Computed values

r2SCAN meta-GGA gives Er2Pd2In in P4/mbm an E_above_hull of 0.0 meV atom⁻¹, a DOS(EF) of 0.46 per eV per atom, a bare linear specific-heat coefficient γb of 5.40 mJ/(mol K²) and a mass per unit volume of 10.37 g cm⁻³.
r2SCAN meta-GGA predicts that MgZr₂Ni in P4mm has an E_above_hull of 100 meV atom⁻¹, a cohesive energy Ec of 4.58 eV per atom, a DOS(EF) of 0.68 per eV per atom, a bare linear specific-heat coefficient γb of 6.40 mJ/(mol K²) and a mass per unit volume of 5.73 g cm⁻³.
r2SCAN meta-GGA predicts that ScPd₅Ga₂ in I4/mmm has an E_above_hull of 0.0 meV atom⁻¹, a cohesive energy Ec of 4.55 eV per atom, a DOS(EF) of 0.23 per eV per atom, a bare linear specific-heat coefficient γb of 4.40 mJ/(mol K²) and a mass per unit volume of 9.88 g cm⁻³.
r2SCAN meta-GGA gives Sc₃Mg₃Rh₂ in P6̄2m an E_above_hull of 61 meV atom⁻¹, a cohesive energy Ec of 4.01 eV per atom, a DOS(EF) of 0.62 per eV per atom, a bare linear specific-heat coefficient γb of 11.76 mJ/(mol K²) and a mass per unit volume of 4.34 g cm⁻³.
r2SCAN meta-GGA predicts that BaAgAuZn₂ in Imm2 has an E_above_hull of 64 meV atom⁻¹, a cohesive energy Ec of 2.60 eV per atom, a DOS(EF) of 0.45 per eV per atom, a bare linear specific-heat coefficient γb of 5.35 mJ/(mol K²), a mass per unit volume of 8.28 g cm⁻³ and a ΔEf with SOC of -0.351 eV per atom.
r2SCAN+U gives CuNiPdO4 in Imma an E_above_hull of 18 meV atom⁻¹, a DOS(EF) of 0.35 per eV per atom, a bare linear specific-heat coefficient γb of 5.81 mJ/(mol K²) and a mass per unit volume of 6.56 g cm⁻³.
r2SCAN meta-GGA gives NaGdRhH6 in F-43m an E_above_hull of 2 meV atom⁻¹, a cohesive energy Ec of 3.24 eV per atom, a DOS(EF) of 0.18 per eV per atom, a bare linear specific-heat coefficient γb of 3.69 mJ/(mol K²) and a mass per unit volume of 5.44 g cm⁻³.
r2SCAN meta-GGA predicts that Y₃Rh₂Si₃ in Cmcm has an E_above_hull of 5 meV atom⁻¹, a cohesive energy Ec of 5.71 eV per atom, a DOS(EF) of 0.47 per eV per atom, a bare linear specific-heat coefficient γb of 8.96 mJ/(mol K²) and a mass per unit volume of 6.04 g cm⁻³.
r2SCAN+U predicts that Tl₂PbNiO₆ in C2 has an E_above_hull of 60 meV atom⁻¹, a DOS(EF) of 0.04 per eV per atom, a bare linear specific-heat coefficient γb of 0.9 mJ/(mol K²), a mass per unit volume of 9.93 g cm⁻³ and a ΔEf with SOC of -0.908 eV per atom.
r2SCAN meta-GGA gives Ce₄YN₅ in I4/mmm an E_above_hull of 12 meV atom⁻¹, a cohesive energy Ec of 6.13 eV per atom, a DOS(EF) of 0.82 per eV per atom, a bare linear specific-heat coefficient γb of 19.4 mJ/(mol K²) and a mass per unit volume of 7.44 g cm⁻³.
r2SCAN meta-GGA predicts that Nb₄Ir₅Al in P4/mmm has an E_above_hull of 5 meV atom⁻¹, a cohesive energy Ec of 7.19 eV per atom, a DOS(EF) of 0.65 per eV per atom, a bare linear specific-heat coefficient γb of 15.4 mJ/(mol K²), a mass per unit volume of 14.7 g cm⁻³ and a ΔEf with SOC of -0.688 eV per atom.
r2SCAN meta-GGA gives MgTaCo₄ in F4̄3m an E_above_hull of 46 meV atom⁻¹, a cohesive energy Ec of 4.79 eV per atom, a DOS(EF) of 0.99 per eV per atom, a bare linear specific-heat coefficient γb of 13.98 mJ/(mol K²), a mass per unit volume of 9.59 g cm⁻³ and a ΔEf with SOC of -0.025 eV per atom.
r2SCAN meta-GGA gives LiPaIr in P4/nmm an E_above_hull of 0.0 meV atom⁻¹, a cohesive energy Ec of 5.73 eV per atom, a DOS(EF) of 0.49 per eV per atom, a bare linear specific-heat coefficient γb of 3.45 mJ/(mol K²), a mass per unit volume of 12.33 g cm⁻³ and a ΔEf with SOC of -0.719 eV per atom.
r2SCAN meta-GGA gives Cu₂SiSe₃ in Imm2 an E_above_hull of 27 meV atom⁻¹, a cohesive energy Ec of 3.69 eV per atom, a DOS(EF) of 0.05 per eV per atom, a bare linear specific-heat coefficient γb of 0.78 mJ/(mol K²) and a mass per unit volume of 5.24 g cm⁻³. In experiments on Cu2SiSe3 (β, monoclinic, Cc), the density is 5.237 g/cm³ (X-ray density).
r2SCAN meta-GGA gives Cr₂RhIr₅ in Amm2 an E_above_hull of 38 meV atom⁻¹, a cohesive energy Ec of 6.20 eV per atom, a DOS(EF) of 0.76 per eV per atom, a bare linear specific-heat coefficient γb of 14.32 mJ/(mol K²), a mass per unit volume of 17.78 g cm⁻³ and a ΔEf with SOC of -0.199 eV per atom.
r2SCAN meta-GGA gives Zr4Ti3 in P63/m an E_above_hull of 53 meV atom⁻¹, a cohesive energy Ec of 5.21 eV per atom, a DOS(EF) of 0.99 per eV per atom, a bare linear specific-heat coefficient γb of 16.31 mJ/(mol K²) and a mass per unit volume of 5.79 g cm⁻³.